Simulation summary

DFT-r2SCAN gives Ti$_{3}$Ta$_{2}$Mn$_{3}$ in Immm a N(E$_{F}$) of 1.05 per eV per atom.